When WFeC [Pnma] is calculated with r2SCAN meta-GGA, the volume of the unit cell is 124.7 Å³, the number of atoms in the cell is 12 and the volume per atom is 10.39 Å³.
We ran DFT (PBEsol) on Mg2RhAl [P63/mmc] and found that its volume of the unit cell is 138.7 Å³ and its number of formula units Z is 2.
We ran r2SCAN+rVV10 on C4H6ON2S2 [P-1] and found that its volume of the unit cell (30 atoms) is 333.6 Å³ and its volume per atom is 11.12 Å³.
We ran DFT (PBEsol) on Mg2Ru2P [P4/mbm] and found that its volume of the unit cell is 155.1 Å³, its number of atoms in the cell is 10 and its volume per atom is 15.51 Å³.